According to r²SCAN+rVV10, LiBr·H2O [Cmcm, no. 63] has a unit cell volume (Z = 8) of 494.8 Å³. According to GGA-PBE, B2O2S [R3, no. 146] has a cell volume (hexagonal axes) of 904.0 Å³ and a number of formula units Z of 9. At the GGA-PBEsol level, TiNiGe2 [Pmn21, no. 31] shows a unit cell volume of 114.5 Å³ and a number of formula units Z of 2. At the MACE-MPA-0 (machine-learned potential) level, RuWO4 [I41md, no. 109] shows a unit cell volume (Z = 4) of 273.4 Å³. At the r²SCAN level, Mn2RhPt5 [Pbam] shows a conventional cell volume of 235.8 Å³ and a number of formula units Z of 2. According to r²SCAN, Li2Zr7N10 [C2/m] has a unit cell volume of 477.7 Å³, a number of formula units Z of 2 and a volume per atom of 12.57 Å³. At the PET-OMat-S+D3(BJ) (machine-learned potential) level, tetradymite-type Bi2Te2Se [R-3m, no. 166] shows a unit cell volume (hexagonal axes) of 474.4 Å³ and a number of atoms in the cell of 15. At the r²SCAN level, ZnIBr [C2/m, no. 12] shows a unit-cell volume of 452.8 Å³ and a number of formula units Z of 4. According to GGA-PBEsol, Ag6AsPS8 [Pm, no. 6] has a unit cell volume of 339.0 Å³ and a number of atoms in the cell of 16. According to GFN1-xTB (tight binding), TaW3S7Se [P3m1, no. 156] has a unit-cell volume (Z = 1) of 206.3 Å³. At the r²SCAN level, Pd2PtAl6 [P1, no. 1] shows a cell volume V (18 atoms) of 296.5 Å³. According to vdW-DF3-opt2, Cs2LaS2 [R-3m, no. 166] has a volume of the conventional unit cell (hexagonal axes, 15 atoms) of 613.2 Å³. According to r²SCAN, Li3BaCu2Si2 [R-3m, no. 166] has a unit cell volume (hexagonal axes) of 455.0 Å³ and a number of formula units Z of 3. At the r²SCAN+rVV10 level, Rh2GeTe2 [P-3m1, no. 164] shows a cell volume of 105.9 Å³, a number of formula units Z of 1 and a volume per atom of 21.18 Å³. At the r²SCAN level, ordered Ta0.5Nb0.5B2 [P6/mmm, no. 191] shows a conventional cell volume of 55.02 Å³ and a number of atoms in the cell of 6. According to r²SCAN, Sc14ThN15 [I4/m, no. 87] has a unit-cell volume (Z = 2) of 711.6 Å³ and a volume per atom of 11.86 Å³. According to r²SCAN+rVV10, CaY4BiSe4 [I4/m, no. 87] has a conventional cell volume of 508.8 Å³ and a number of formula units Z of 2. At the r²SCAN level, GdTiNbO6 [P21/c, no. 14] shows a cell volume of 431.3 Å³ and a number of formula units Z of 4. According to r²SCAN, ThCo2B2C [I4/mmm, no. 139] has a conventional cell volume (Z = 2) of 134.6 Å³ and a volume per atom of 11.22 Å³. According to GGA-PBE, ZrNbC2 [R-3m, no. 166] has a unit cell volume (hexagonal axes, 12 atoms) of 144.3 Å³. According to PET-OMat-S (machine-learned potential), KNiO2 [I-42d, no. 122] has a unit-cell volume of 244.8 Å³ and a number of formula units Z of 4. According to r²SCAN+U, MnSb4O6Cl2 [P212121, no. 19] has a conventional cell volume (Z = 4) of 967.2 Å³. At the LAK level, ThO2 [Fm-3m] shows a unit cell volume of 180.7 Å³, a number of atoms in the cell of 12 and a volume per atom of 15.06 Å³. At the optB86b-vdW level, HfTe [I41md, no. 109] shows a volume of the conventional unit cell (8 atoms) of 186.3 Å³. At the GGA-PBEsol level, ScAgSe2 [P212121, no. 19] shows a unit-cell volume of 341.4 Å³ and a number of atoms in the cell of 16. According to rigid-ion Morse (force field), Ba4SnGeO8 [Pm] has a unit cell volume of 266.8 Å³ and a number of formula units Z of 1. According to HSE, Nb7Cr [I4/mmm, no. 139] has a volume of the conventional unit cell of 272.0 Å³ and a number of atoms in the cell of 16. According to GGA-PBEsol, Ti2C [R-3m, no. 166] has a conventional cell volume (hexagonal axes, 9 atoms) of 115.5 Å³. According to PET-OMat-S+D3(BJ) (machine-learned potential), C2As2F12N2Te4 [P21/c, no. 14] has a volume of the unit cell of 810.7 Å³ and a number of formula units Z of 2. According to GGA-PBEsol, CaCd3O2S2 [Pmm2, no. 25] has a unit cell volume of 140.1 Å³ and a number of atoms in the cell of 8. According to r²SCAN, Au5Zn3In [P63/mcm, no. 193] has a volume of the conventional unit cell of 305.3 Å³ and a number of atoms in the cell of 18. At the PET-OMat-S (machine-learned potential) level, Sc2AlInN4 [Fmmm, no. 69] shows a unit cell volume (64 atoms) of 718.0 Å³ and a volume per atom of 11.22 Å³.